| compound | symmetry | theory | result |
|---|---|---|---|
| AlCo2Si2 | P-3m1 | HSE12s | conventional cell volume 58.41 Å³; number of formula units Z 1 |
| FeCr2Nb3B | Fd-3m | DFT (PBE) | volume of the conventional unit cell 1568 Å³; number of atoms in the cell 112 |